Nb3N5 (Cmcm, orthorhombic) / DFT-r2SCAN / maximum zone-centre vibrational frequency of the computational cell: 843.2 cm⁻¹
CsNpBS4 (P21/m) / DFT-HSE06 / calculated band-gap energy: 1.63 eV